Simulation summary

formula & symmetry & theory & result \\
\hline
Sc2ZrRu5B2 & P4/mbm & r2SCAN & cell volume 278.0 Å³; number of atoms in the cell 20; volume per atom 13.90 Å³ \\
ScGaN2 & Pna21 & PBE & cell volume V 209.0 Å³; number of formula units Z 4 \\
Ca11LaYPd11F72 & P1 & r2SCAN & unit cell volume (96 atoms) 1366 Å³; volume per atom 14.23 Å³ \\
Ba2Pd & P63mc & r2SCAN+rVV10 & unit cell volume (6 atoms) 269.5 Å³ \\
SrAl2Si2 & P-3m1 & r2SCAN & conventional cell volume 113.2 Å³; number of atoms in the cell 5 \\
SrAuGaN & P4/nmm & PBEsol & cell volume (8 atoms) 148.3 Å³ \\
Ba2Rh5Ge4 & Fmmm & r2SCAN & volume of the unit cell 874.3 Å³; number of atoms in the cell 44 \\
Mo2AuGa & P4/mmm & PBEsol & unit-cell volume (4 atoms) 61.62 Å³; volume per atom 15.41 Å³ \\